Calculated properties

According to r2SCAN+rVV10, Sr3OI3Cl in P-1 has a crystal density of 4.28 g/cc, a formation energy ΔEcp relative to the most competing phases of 59 meV/atom and a cohesive energy of 4.19 eV atom⁻¹.
According to r²SCAN, MnAs2 in P2_1/c, #14 has a max. atomic moment of 3.43 Bohr magnetons, a μ0M of 0.63 T, an absolute DOS spin polarization at EF of 50 % and an energy gain of the FM state over the most stable alternative spin configuration of 7 meV per magnetic atom.
At the scattering in proportion to the density of states in r2SCAN with spin-orbit coupling level, SrCaSn in Pnma, #62 (temperature: 600) shows a S (undoped, T = 600 K, τ⁻¹ ∝ DOS) of -424 uV/K.
At the GGA-PBEsol level, rutile SnO2 in P42/mnm (-1% biaxial strain in the (001) plane) shows a bulk elastic modulus of 206 GPa. Measurements on unstrained SnO2 (cassiterite, P42/mnm) find a bulk modulus of 218 GPa (isothermal).